With r2SCAN, we obtain for MnMoB2 in No. 38 an E above hull of 8 meV atom⁻¹, a cohesive energy of 5.80 eV atom⁻¹, a DOS at the Fermi level of 0.22 per eV per atom, an unenhanced Sommerfeld coefficient γ of 2.08 mJ/(mol K²) and a crystal density of 7.49 g/cc.

With r2SCAN, we obtain for IrRhFe in No. 107 an E above hull of 84 meV atom⁻¹, a cohesive energy of 5.82 eV atom⁻¹, a DOS at the Fermi level of 0.96 per eV per atom, an unenhanced Sommerfeld coefficient γ of 6.75 mJ/(mol K²), a crystal density of 14.5 g/cc and a formation energy with SOC of -0.086 eV atom⁻¹.

With r2SCAN, we obtain for Ga4RhCo2 in No. 139 an E above hull of 64 meV atom⁻¹, a cohesive energy of 4.05 eV atom⁻¹, a DOS at the Fermi level of 0.37 per eV per atom, an unenhanced Sommerfeld coefficient γ of 6.02 mJ/(mol K²) and a crystal density of 8.58 g/cc.

With r2SCAN, we obtain for RuFeY2Si2 in No. 115 an E above hull of 72 meV atom⁻¹, a cohesive energy of 5.45 eV atom⁻¹, a DOS at the Fermi level of 0.47 per eV per atom, an unenhanced Sommerfeld coefficient γ of 6.66 mJ/(mol K²) and a crystal density of 5.83 g/cc.

Calculations on Pd4Cu5Ge in P-1 with r2SCAN yield an E above hull of 28 meV atom⁻¹, a cohesive energy of 4.18 eV atom⁻¹, a DOS at the Fermi level of 0.27 per eV per atom, an unenhanced Sommerfeld coefficient γ of 6.4 mJ/(mol K²) and a crystal density of 10.29 g/cc.

Calculations on AuAgSc2 in No. 225 with r2SCAN yield an E above hull of 14 meV atom⁻¹, a cohesive energy of 4.17 eV atom⁻¹, a DOS at the Fermi level of 0.61 per eV per atom, an unenhanced Sommerfeld coefficient γ of 5.76 mJ/(mol K²), a crystal density of 8.38 g/cc and a formation energy with SOC of -0.602 eV atom⁻¹.

With r2SCAN, we obtain for L12 Zn3Ti an E above hull of 1 meV atom⁻¹, a cohesive energy of 2.50 eV atom⁻¹, a DOS at the Fermi level of 0.62 per eV per atom, an unenhanced Sommerfeld coefficient γ of 5.88 mJ/(mol K²) and a crystal density of 6.95 g/cc.

Calculations on CuPt3Si5 in No. 15 with r2SCAN yield an E above hull of 22 meV atom⁻¹, a cohesive energy of 5.37 eV atom⁻¹, a DOS at the Fermi level of 0.27 per eV per atom, an unenhanced Sommerfeld coefficient γ of 5.76 mJ/(mol K²), a crystal density of 9.29 g/cc and a formation energy with SOC of -0.451 eV atom⁻¹.

With r²SCAN+rVV10, we obtain for HfCuKTeSe2 in No. 11 an E above hull of 0.0 meV atom⁻¹, a cohesive energy of 4.46 eV atom⁻¹, a DOS at the Fermi level of 0.07 per eV per atom, an unenhanced Sommerfeld coefficient γ of 1.02 mJ/(mol K²), a crystal density of 6.11 g/cc and a formation energy with SOC of -1.177 eV atom⁻¹.

Calculations on Nb5Hf in No. 65 with r2SCAN yield an E above hull of 43 meV atom⁻¹, a cohesive energy of 6.38 eV atom⁻¹, a DOS at the Fermi level of 1.50 per eV per atom, an unenhanced Sommerfeld coefficient γ of 21.24 mJ/(mol K²), a crystal density of 9.55 g/cc and a formation energy with SOC of 0.041 eV atom⁻¹.

Calculations on RhSrO2 in No. 63 with r2SCAN yield an E above hull of 80 meV atom⁻¹, a cohesive energy of 5.09 eV atom⁻¹, a DOS at the Fermi level of 0.25 per eV per atom, an unenhanced Sommerfeld coefficient γ of 2.36 mJ/(mol K²) and a crystal density of 6.11 g/cc.

Calculations on AgBa2GeSi2 in No. 69 with r2SCAN yield an E above hull of 4 meV atom⁻¹, a cohesive energy of 3.91 eV atom⁻¹, a DOS at the Fermi level of 0.17 per eV per atom, an unenhanced Sommerfeld coefficient γ of 2.40 mJ/(mol K²) and a crystal density of 5.21 g/cc.